Compound, Symmetry, Functional, Result
γ-V2CoO6, P-1, r2SCAN+U, electron density of states mass 4.2 m_e; effective density of conduction states at 300 K 2.2e+20 per cm³; distance to the next conduction band of its spin 0.01 eV; distance to the conduction bottom of the other spin 0.08 eV; hole mass 5.4 m_e; hole density of states mass 4.4 m_e
CaFeF4, C2/c, r2SCAN+U, electron density of states mass 2.5 m_e; effective density of conduction states at 300 K 1e+20 per cm³; distance to the next conduction band of its spin 0.08 eV; distance to the conduction bottom of the other spin 0.13 eV; hole mass 45 m_e; hole density of states mass 20 m_e
In2Ca3P4, C2/c, DFT (r2SCAN), electron density of states mass 2.3 m_e; effective density of conduction states at 300 K 8.6e+19 per cm³; distance to the next conduction band 0.09 eV; hole mass 0.38 m_e; hole density of states mass 0.41 m_e; effective density of valence states at 300 K 6.7e+18 per cm³
PbIrRbH6, P3m1, DFT (r2SCAN), electron density of states mass 2.3 m_e; effective density of conduction states at 300 K 8.8e+19 per cm³; distance to the next conduction band 2.24 eV; hole mass 3.0 m_e; hole density of states mass 9.1 m_e; effective density of valence states at 300 K 6.8e+20 per cm³
Na5RuO5, C2/m, DFT (r2SCAN), electron density of states mass 1.7 m_e; effective density of conduction states at 300 K 5.7e+19 per cm³; distance to the next conduction band of its spin 0.77 eV; hole mass 9.8 m_e; hole density of states mass 14 m_e; effective density of valence states at 300 K 1.3e+21 per cm³
DyNd2Na3Se6, C2/m, r2SCAN+rVV10, electron density of states mass 1.3 m_e; effective density of conduction states at 300 K 3.5e+19 per cm³; distance to the next conduction band 0.36 eV; hole mass 1.0 m_e; hole density of states mass 2.2 m_e; effective density of valence states at 300 K 8.4e+19 per cm³
TaNa2RbSe4, I-42m, r2SCAN+rVV10, electron density of states mass 1.1 m_e; effective density of conduction states at 300 K 3.1e+19 per cm³; distance to the next conduction band 0.05 eV; hole mass 1.6 m_e; hole density of states mass 3.1 m_e; effective density of valence states at 300 K 1.4e+20 per cm³
BiDySr2O6, R-3, DFT (r2SCAN), electron density of states mass 1.3 m_e; effective density of conduction states at 300 K 3.9e+19 per cm³; distance to the next conduction band 3.14 eV
C3H13Cl2N3OPt, P-1, r2SCAN+rVV10, electron density of states mass 4.6 m_e; effective density of conduction states at 300 K 2.4e+20 per cm³; distance to the next conduction band 0.00 eV; hole mass 1.2 m_e; hole density of states mass 5.7 m_e; effective density of valence states at 300 K 3.4e+20 per cm³
C16H12AgClN2O4S, P-1, r2SCAN+rVV10, electron density of states mass 4.1 m_e; effective density of conduction states at 300 K 2e+20 per cm³; distance to the next conduction band 0.21 eV; hole mass 7.9 m_e; hole density of states mass 7.7 m_e; effective density of valence states at 300 K 5.4e+20 per cm³
NbScBa2S6, R-3m, DFT (r2SCAN), electron density of states mass 0.26 m_e; effective density of conduction states at 300 K 3.4e+18 per cm³; distance to the next conduction band 0.52 eV; hole mass 0.78 m_e; hole density of states mass 0.79 m_e; effective density of valence states at 300 K 1.8e+19 per cm³
TiPu2Tl3Te6, C2/m, r2SCAN+rVV10, electron density of states mass 4.8 m_e; effective density of conduction states at 300 K 2.6e+20 per cm³; distance to the next conduction band of its spin 0.00 eV; distance to the conduction bottom of the other spin 0.78 eV; hole mass 0.51 m_e; hole density of states mass 0.29 m_e